At the DFT-r2SCAN level, trigonal Ge3O8Si (space group P3221) shows a rms displacement along one axis at 298 K (Ge) of 0.082 Å, a rms displacement along one axis at 298 K (Si) of 0.081 Å and a rms displacement along one axis at 298 K (O) of 0.109 Å.
According to DFT-HSE06, cubic AlCoFeTi (space group F-43m) has an electronic permittivity of 22.8, a refractive index of 4.77, a birefringence of 0.000, a reflectance below the gap of 0.427 and an electronic polarisability of 10.0 Å³ per formula unit.
At the r2SCAN+rVV10 level, KI (space group Fm-3m) shows a mean electron mass of 0.34 electron masses. Experimentally, it has an electron mass of 0.536 m_e (polaron mass, cyclotron resonance).
At the DFT-PBEsol level, an orthorhombic AlCo2Tb2(100) slab (space group Immm) (6.0 Å thick) shows a density of states within about 0.2 eV of the Fermi level of 3.320 states/eV per atom, a spin polarisation near the Fermi level of -80.12 % and a largest spin moment on one atom of 5.975 μB.
At the DFT-r2SCAN level, orthorhombic O3PbRb2 (space group Pnma) shows an electron mass (along a) of 0.38 m_e, an electron mass (along b) of 0.60 m_e and an electron mass (along c) of 0.63 m_e.
At the DFT-r2SCAN level, Rb2(NH3)2C2 (space group C2/m) shows a vibrational free energy (50 K) of 188 meV/atom, a vibrational free energy (100 K) of 185 meV/atom, a vibrational free energy (200 K) of 173 meV/atom, a vibrational free energy (298 K) of 155 meV/atom, a vibrational free energy (600 K) of 75 meV/atom and a vibrational free energy (1000 K) of -73 meV/atom.
At the DD-RSH-CAM level, Si(Ti) in monoclinic O6Si2Ti (space group C2/c) shows a transition level above valence band (+2/+1) of 1.28 eV, a transition level below conduction band (+2/+1) of 6.16 eV, a transition level above valence band (+1/0) of 1.78 eV and a transition level below conduction band (+1/0) of 5.67 eV.
According to DFT-r2SCAN, monoclinic AgAuCu2Pd (space group C2/m) has an electrons per atom (filled shells, Au 5d) of 9.8 and a band centre from the Fermi level (filled shells, Au 5d) of -4.64 eV.
According to DFT-r2SCAN, the F 1s core level of zavaritskite (bismuth oxyfluoride) (reference: LiF, in space group 225) has a binding energy shift of -0.33 eV, an initial state part of the shift of 1.84 eV and a screening part of the shift of -2.17 eV.
At the DFT-r2SCAN level, tetragonal AlCa2Si2 (space group P4/mbm) shows a nearest neighbours (Si–Si) of 2.38 Å, a nearest neighbours (Al–Si) of 2.72 Å and a nearest neighbours (Ca–Si) of 3.01 Å.
According to DFT-r2SCAN, YHg3 (space group P63/mmc) has a states at the Fermi level of 0.46 per eV per atom.
According to DFT-r2SCAN, cubic IrSbTa6 (space group Pm-3) has a field gradient Vzz (Ta) of 19.1 ×10²¹ V/m², a field gradient's asymmetry (Ta) of 0.63, a quadrupole coupling size (Ta) of 1467 MHz, a highest NQR line (Ta) of 301 MHz, a field gradient Vzz (Ir) of 0.00 ×10²¹ V/m² and a field gradient Vzz (Sb) of 0.00 ×10²¹ V/m².
At the HSE06 + spin-orbit coupling level, cubic Ca6FNSn2 (space group Fm-3m) shows a undoped Seebeck coefficient (300 K) of -18 μV/K, a undoped Seebeck coefficient (600 K) of -10 μV/K and a undoped Seebeck coefficient (900 K) of -6 μV/K.
At the HSE06 + spin-orbit coupling level, negative charge carriers (e⁻) in trigonal Ag2InO4Sc (space group P-3m1) shows a Seebeck coefficient at 600 K (doping 1e+18 per cm³) of -470 μV/K, a Seebeck coefficient at 600 K (doping 1e+19 per cm³) of -276 μV/K and a Seebeck coefficient at 600 K (doping 1e+20 per cm³) of -108 μV/K.
At the DFT-PBEsol level, double perovskite Sr2AlTaO6 (space group Fm-3m) shows a lowest optical phonon at the zone centre (negative if imaginary) of -48.97 cm⁻¹, a mean electronic relative permittivity of 4.386, a long-wavelength refractive index (mean over directions) of 2.094 and a birefringence (extraordinary less ordinary index) of 0.000.
According to DFT-r2SCAN, MnNi12Sb3 (space group P4/mmm) has a magnetisation of 0.39 T and a spin polarisation at Fermi level of 12 %.